{"formula": "tetragonal BiAlTa6", "sg": "No. 139", "xc": "r²SCAN", "net spin moment [μB per atom]": 0.00}
{"formula": "Ag10Si4O13", "sg": "P-1", "case": "B on Si's site, site 2i at 0.22 0.58 0.75", "xc": "r2SCAN with HSE06 band edges", "remark": "further charges may be stable", "(0/1−) thermodynamic transition level above the valence band edge [eV]": 0.77, "(0/1−) thermodynamic transition level below the conduction band edge [eV]": 0.86}
{"formula": "HfTi3N4", "sg": "Cmmm", "xc": "r²SCAN", "remark": "without LO-TO splitting", "maximum zone-center phonon frequency (no LO-TO splitting) [cm^-1]": 629}
{"formula": "rhombohedral Ag4Sb3Se8", "sg": "No. 166", "xc": "r2SCAN+rVV10", "real part of the dielectric function at 633 nm": 12, "absorptive part ε_2 of the complex permittivity for 633 nm light": 6.8}
{"formula": "triclinic C28H32N6", "sg": "No. 2", "xc": "r2SCAN+rVV10", "energy above the ground-state hull [meV atom⁻¹]": 179, "cohesion energy [eV per atom]": 4.86, "crystallographic density D_x [g/cm^3]": 1.27}
{"formula": "monoclinic AuAg2", "sg": "No. 12", "xc": "r²SCAN", "absorptive part of the interband relative permittivity at 0.5 eV": 54, "absorptive part of the interband relative permittivity at 0.75 eV": 37, "absorptive part of the interband relative permittivity at 1 eV": 14, "absorptive part of the interband relative permittivity at 1.25 eV": 6.4, "absorptive part of the interband relative permittivity at 1.5 eV": 4.3, "absorptive part of the interband relative permittivity at 2 eV": 2.8}
{"formula": "tetragonal CuLaP2", "sg": "No. 129", "xc": "r²SCAN", "N_5d(E_F) of La in states/(eV·La atom)": 0.18, "N_4f(E_F) of La in states/(eV·La atom)": 0.062, "N_3d(E_F) of Cu in states/(eV·Cu atom)": 0.14, "N_3p(E_F) of P in states/(eV·P atom)": 0.27}
{"formula": "tetragonal Ga5CrHf", "sg": "No. 123", "xc": "r²SCAN", "worst-axis ρ_0λ [×10⁻¹⁶ Ω m²]": 28.4}
{"formula": "Nb2W2S7Te", "sg": "P3m1", "xc": "rev-vdW-DF2", "remark": "doubtful: it includes the strain energy of another functional's geometry", "ΔH_f [eV per atom]": -1.00}
{"formula": "Cs2KYbBr6", "sg": "Fm-3m", "xc": "r2SCAN+rVV10", "Bader partial charge averaged over Cs sites [e]": 0.89, "Bader partial charge averaged over K sites [e]": 0.82, "Bader partial charge averaged over Yb sites [e]": 1.95, "Bader partial charge averaged over Br sites [e]": -0.76}
{"formula": "rhombohedral UHgK2I6", "sg": "No. 146", "xc": "r2SCAN+U shifted to the HSE06 gap", "calculated absorption onset relative to the band gap [eV]": 0.13, "photon energy hν at the 10 per micron onset of direct absorption [eV]": 3.56, "optical absorption coefficient for vertical transitions at a wavelength of 589 nm [per μm]": 2.2, "limiting efficiency of a 0.5-micrometre-thick solar cell based on the direct absorption spectrum [%]": 16.2}
{"formula": "tetragonal MnO2", "sg": "No. 87", "xc": "r2SCAN+U", "energy above the ground-state hull [meV atom⁻¹]": 8, "crystallographic density D_x [g/cm^3]": 4.27, "measured": "density 4.21 g/cm³ (α)"}
{"formula": "baddeleyite (ZrO2)", "case": "complex formed by a Si atom occupying a Zr lattice site and a Cl atom occupying an O lattice site", "xc": "HSE06", "remark": "the host may rearrange around Cl_O–Si_Zr(+3)", "E_b (Cl(O) (q = +2) + Si(Zr) (q = +1) -> (Cl(O)-Si(Zr)) (q = +3), positive if bound) [eV]": 1.38}
{"formula": "monoclinic Ga2Si2O7", "sg": "No. 14", "xc": "r²SCAN", "average vibrational frequency of the gallium atoms [cm^-1]": 237, "average vibrational frequency of the silicon atoms [cm^-1]": 598, "average vibrational frequency of the oxygen atoms [cm^-1]": 525}
{"formula": "Pt2PdSi", "sg": "Cmcm", "xc": "r²SCAN", "V/N [Å³/atom]": 14.8}
{"formula": "tetragonal V4Rb2O9", "sg": "No. 84", "xc": "r2SCAN+U", "maximum sphere-projected spin moment [Bohr magnetons]": 0.68, "stabilization energy of the best altermagnetic state over the best competing magnetic state [meV per magnetic atom]": -2.2}
{"formula": "monoclinic CeTl2P2S7", "sg": "No. 14", "xc": "r2SCAN+rVV10", "ΔH_f [eV per atom]": -0.90}
{"formula": "tetragonal HfLa2O2", "sg": "No. 139", "xc": "AM05", "V/N [Å³/atom]": 23.9}
{"formula": "orthorhombic In2Pt8Mg", "sg": "No. 71", "xc": "r²SCAN", "Drude plasma frequency [eV]": 4.12, "rms Fermi velocity ⟨v_F²⟩^(1/2) [×10⁵ m/s]": 3.80, "product of electrical resistivity ρ and carrier mean free path λ [×10⁻¹⁶ Ω m²]": 13.3, "lowest free-carrier plasma energy [eV]": 3.62, "largest principal value of ω_p [eV]": 4.63, "ρ × λ (best axis) [×10⁻¹⁶ Ω m²]": 11.2}
{"formula": "MgHgS2", "sg": "R-3m", "xc": "vdW-DF-C09", "remark": "without LO-TO splitting", "maximum zone-center phonon frequency (no LO-TO splitting) [cm^-1]": 385}
{"formula": "monoclinic Ta2TiTe4", "sg": "No. 12", "xc": "PBEsol+SOC", "average DOS within approximately ±0.2 eV of the Fermi level [states/eV per atom]": 0.595, "maximum site-projected spin moment [Bohr magnetons]": 0.670, "maximum absolute local orbital moment [Bohr magnetons]": 0.011}
{"formula": "orthorhombic CrAlMgO4", "sg": "No. 74", "xc": "HSE06", "highest Cr on-site moment magnitude within atom-centered spheres [Bohr magnetons]": 2.46}
{"formula": "triclinic ZrIn2CsCl8", "sg": "No. 2", "xc": "r2SCAN+rVV10", "number of electrons in occupied 5p states per Cs atom": 6.0, "normalized first moment of the occupied Cs 5p projected density of states about E_F [eV]": -8.59, "number of electrons in occupied 5s states per In atom": 1.4, "normalized first moment of the occupied In 5s projected density of states about E_F [eV]": -4.48, "number of electrons in occupied 5p states per In atom": 1.2, "number of electrons in occupied 4d states per Zr atom": 2.4}
{"formula": "orthorhombic ordered Hf0.25Zr0.75N", "sg": "No. 47", "xc": "SOGGA11", "ΔH_f [eV per atom]": -1.86}